First-principles data

According to r2SCAN, AlTi3Zr2 in P-62c, no. 190 has a total magnetic moment of 0.00 μB per formula unit.

At the r2SCAN level, Al2Sr3O6 in R-3, no. 148 shows a total magnetic moment of 0.00 μB per formula unit.

At the r2SCAN level, ThBeN in Cmcm, no. 63 shows a total magnetic moment of 0.00 μB per formula unit.

According to r2SCAN, Ni2NdAs2 in I4/mmm, no. 139 (remark: 4f moments left out) has a total magnetic moment of 0.00 μB per formula unit.

According to LDA, Mn5B2 in C2/c, no. 15 (remark: another spin order may be lower) has a total magnetic moment of 1.1 μB per formula unit.

At the r2SCAN level, Pd2KS3 in R-3m, no. 166 shows a total magnetic moment of 0.00 μB per formula unit.

At the r2SCAN level, TlMnRuO6 in P312 shows a total magnetic moment of 0.00 μB per formula unit.

At the r2SCAN level, Cu5NiPt4 in C2/m, no. 12 (remark: another spin order may be lower) shows a total magnetic moment of 1.40 μB per formula unit.

According to r2SCAN, B2 CoSc has a total magnetic moment of 0.00 μB per formula unit.

At the r2SCAN level, Zr3SrCS5 in Cmc2_1, no. 36 shows a total magnetic moment of 0.00 μB per formula unit.

At the r2SCAN level, RuTiBiO6 in P312, no. 149 shows a total magnetic moment of 0.00 μB per formula unit.

At the r2SCAN level, PtLi2P in P6_3/mmc, no. 194 shows a total magnetic moment of 0.00 μB per formula unit.

According to r2SCAN, PbMn2LiF9 in C2/c, no. 15 (remark: another spin order may be lower) has a total magnetic moment of 8.00 μB per formula unit.

According to r2SCAN, WLi3N3 in R3m, no. 160 has a total magnetic moment of 0.00 μB per formula unit.

At the r2SCAN level, HfMn2O6 in P-31m (remark: not the ground state) shows a total magnetic moment of 6.00 μB per formula unit.

At the r2SCAN level, Ni6CoMo in Amm2, no. 38 shows a total magnetic moment of 2.6 μB per formula unit.